formula, method, result
film of orthorhombic Ag3Sn(100) on cubic InP(110), r2SCAN+rVV10, shortest interatomic distance across the interface 2.50 Å; interfacial dipole energy -0.10 eV
film of tetragonal MnAl(001) on cubic TiPtSn(100), r2SCAN+rVV10, shortest interatomic distance across the interface 2.49 Å; interfacial dipole energy 0.04 eV
film of tetragonal TiAl(101) on cubic ZrO2(111), r2SCAN+rVV10, shortest interatomic distance across the interface 1.86 Å; interfacial dipole energy 0.797 eV
Fm-3m Al(111) on Fm-3m CaF2(111), r2SCAN+rVV10, shortest interatomic distance across the interface 1.93 Å; interfacial dipole energy 1.25 eV
film of emplectite BiCuS2(001) on cubic Ge(100), r2SCAN+rVV10, shortest interatomic distance across the interface 2.42 Å
film of monoclinic MoO2(010) on rhombohedral In6WO12(0001), r2SCAN+rVV10, shortest interatomic distance across the interface 1.93 Å; interfacial dipole energy 1.49 eV
film of rock-salt NbN(100) on rhombohedral Bi2GeTe4(0001), r2SCAN+rVV10, shortest interatomic distance across the interface 3.07 Å
film of bct In(101) on tetragonal AlInP2(100) [zincblende (110)], r2SCAN+rVV10, shortest interatomic distance across the interface 2.56 Å; interfacial dipole energy -0.851 eV
film of cubic YMg(110) on orthorhombic GdAlO3(001), r2SCAN+rVV10, shortest interatomic distance across the interface 2.12 Å; interfacial dipole energy 0.81 eV
film of cubic HoTl(110) on hexagonal AlN(11-20), r2SCAN+rVV10, shortest interatomic distance across the interface 2.27 Å; interfacial dipole energy 0.173 eV
film of rhombohedral Bi(0001) on orthorhombic SnS(100), r2SCAN+rVV10, shortest interatomic distance across the interface 3.58 Å; interfacial dipole energy 0.04 eV
"Fd-3m MgAl2O4(100) on Fd-3m Ge(100), fit 2", r2SCAN+rVV10, shortest interatomic distance across the interface 1.92 Å
film of orthorhombic RuP2(010) on orthorhombic BaAu2P4(001), r2SCAN+rVV10, shortest interatomic distance across the interface 2.19 Å
film of fcc Cu(110) on orthorhombic PtO2(010), r2SCAN+rVV10, shortest interatomic distance across the interface 1.92 Å; interfacial dipole energy -3.00 eV
P6/mmm LaGa2(0001) on I41/amd YVO4(100), r2SCAN+rVV10, shortest interatomic distance across the interface 2.47 Å; interfacial dipole energy -1.16 eV
film of cubic NbO(100) on t-ZrO2(001), r2SCAN+rVV10, shortest interatomic distance across the interface 2.02 Å; interfacial dipole energy -1.40 eV
film of orthorhombic Ru4Si3(010) on rhombohedral CaPtF6(01-12), r2SCAN+rVV10, shortest interatomic distance across the interface 2.02 Å; interfacial dipole energy -0.477 eV
film of inverse perovskite Ti3AlN(100) on trigonal SrZn2As2(10-11), r2SCAN+rVV10, shortest interatomic distance across the interface 2.46 Å; interfacial dipole energy 0.917 eV
Pnma PdGe(101) on Fm-3m PbS(111), r2SCAN+rVV10, shortest interatomic distance across the interface 2.41 Å; interfacial dipole energy 0.842 eV
film of cubic ZrC(100) on tetragonal LaOF(001), r2SCAN+rVV10, shortest interatomic distance across the interface 2.19 Å; interfacial dipole energy 0.02 eV
film of H-phase Ti2AlN(0001) on chalcopyrite-type ZnSnSb2(110), r2SCAN+rVV10, shortest interatomic distance across the interface 2.64 Å; interfacial dipole energy 0.44 eV
film of hexagonal LaCu2(10-10) on cubic ScNiBi(110), r2SCAN+rVV10, shortest interatomic distance across the interface 2.33 Å; interfacial dipole energy 0.16 eV
film of CrSi2-type NbGe2(10-11) on hexagonal AlN(11-20), r2SCAN+rVV10, shortest interatomic distance across the interface 1.95 Å; interfacial dipole energy 0.78 eV
P6422 TaSi2(10-10) on C2/m In2Ge2O7(010), r2SCAN+rVV10, shortest interatomic distance across the interface 1.80 Å; interfacial dipole energy -0.45 eV